hexagonal NbPdSn [P63/mmc] was studied in r²SCAN, where its computed SOC-corrected band gap equals 0.00 eV.

Within rVV10, V2Sn2S3Se5 [Cm] is found to have a magnetic moment per atom of 0.06 μB per atom.

Within vdW-DF2, tetragonal BaCaMnCoO5 [I4/mmm] is found to have a magnetic moment per atom of 0.71 μB per atom.

Within HSE06+SOC, free carriers (electrons) in monoclinic Mg2Sn2As3P [C2] is found to have a (PF/τ)_max (300 K, abs(S) ≥ 100 μV/K) of 1.3 ×10¹⁰ W/(m K² s) and a (PF/τ)_max (600 K, abs(S) ≥ 100 μV/K) of 3.6 ×10¹⁰ W/(m K² s).

Within r²SCAN, orthorhombic RbPdPu2S4 [Cmcm] is found to have a magnetic moment per atom of 1.13 μB per atom.

Within HSE06, monoclinic BiSb3O9 [P21/m] is found to have a computed direct band gap of 3.84 eV, a crystal density of 7.25 g/cm³ and an E_hull (compound itself excluded from the hull) of -3 meV atom⁻¹.

Within r²SCAN, Ti2PdPt [Cmmm] (remark: metallic, and in good metals electrons carry most of the heat) is found to have a Wiedemann–Franz electronic thermal conductivity at room temperature of 32 W/(m K), a ratio of bulk modulus to shear modulus of 2.38, a vl of 5.23 km/s, a transverse wave speed cT of 2.71 km/s, a vm of 3.04 km/s, a Debye temp. of 364 K and a minimum lattice thermal conductivity of 0.96 W/(m K).

Within r²SCAN+rVV10 with HSE06 band edges, the Sn_In defect in orthorhombic SrIn2S4 [Fddd] (Wyckoff position 32h (0.12, 0.25, 0.49), at the chemical potential limit most favourable to the defect) is found to have an E_form (EF at midgap) of 0.11 eV.

monoclinic TaSeBr [C2/m] was studied in r²SCAN+rVV10, where its interband ε2 at 0.5 eV equals 18, its interband ε2 at 0.75 eV equals 17, its interband ε2 at 1 eV equals 4.8, its interband ε2 at 1.25 eV equals 2.0, its interband ε2 at 1.5 eV equals 0.90 and its interband ε2 at 2 eV equals 3.7.

Within PBEsol, hexagonal ZrPtAl [P63/mmc] is found to have a bulk modulus of 158 GPa.

LiVMoF6 [P-31c] was studied in r²SCAN+U, where its Js equals 0.67 T.

triclinic La3NiSiS7 [P1] was studied in r²SCAN shifted to the HSE06 gap, where its computed absorption onset energy minus bandgap equals 0.03 eV, its energy at which direct absorption first reaches 10 per micrometre equals 2.24 eV, its absorption coefficient at 589 nm from direct transitions equals 0.00 per μm and its ideal solar cell efficiency for a 0.5 μm thick absorber with direct absorption only equals 8.7 %.